Simulation summary

TaV2 on AlGaN2(0001) | r2SCAN with HSE06 band edges (remark: this method failed its lab check) | φBn 1.86 eV | φBp 2.32 eV
Ir(001)–CaSnO₃(001) (orthorhombic perovskite structure) interface | r2SCAN+rVV10 with HSE06 band edges | φBn 0.940 eV
PtGa₂/4H-SiC(0001̄) Schottky junction | r2SCAN with HSE06 band edges (remark: this method failed its lab check) | φBn 1.32 eV | φBp 1.82 eV
Hf(0001)–1L ZrS₂ interface | r2SCAN+rVV10 with HSE06 band edges (remark: the sheet didn't stay whole; this method failed a lab check: a barrier's change between two contacts, against spectra) | φBn 0.661 eV | φBp 1.33 eV
Ag(111) [Fm3̄m] on RbSmSe₂(0001) [R3̄m] | r2SCAN+rVV10 with HSE06 band edges (remark: this method failed a lab check: a barrier's change between two metals on one substrate; 4f levels left out) | φBn 2.47 eV | φBp 0.0454 eV
NiSi₂/InGaP₂(001) Schottky junction | r2SCAN with HSE06 band edges (remark: this method failed a lab check: a barrier's change between two contacts on one III–V crystal; this method failed a lab check: a barrier's change between two nitrides or other such compounds on Si or Ge) | φBn 1.13 eV | φBp 0.608 eV
NbSi₂/InGaAs₂(110) Schottky junction | r2SCAN with HSE06 band edges (remark: this method failed a lab check: a barrier's change between two contacts on one III–V crystal; this method failed a lab check: a barrier's change between two nitrides or other such compounds on Si or Ge) | φBn -0.03 eV | φBp 0.55 eV
Tl(0001)–1L α-In₂Se₃ (tetrahedral In down) interface | r2SCAN+rVV10 with HSE06 band edges (remark: this method failed a lab check: a barrier's change between two contacts, against spectra) | φBn 0.0426 eV | φBp 1.50 eV
NbRh3 on AlGaAs2(110) | r2SCAN with HSE06 band edges (remark: this method failed its lab check) | φBn 0.82 eV | φBp 0.92 eV
VSn2 on ZnO(0001) | r2SCAN with HSE06 band edges (remark: this method failed its lab check) | φBn -0.86 eV | φBp 3.36 eV
Re(0001)–La₂SiO₅(1̄01) (X1 oxyorthosilicate structure) interface | r2SCAN+rVV10 with HSE06 band edges | φBn 2.38 eV
Ti₃AlC₂/diamond(100) Schottky junction | r2SCAN with HSE06 band edges (remark: this method failed its lab check) | φBn 4.08 eV | φBp 1.21 eV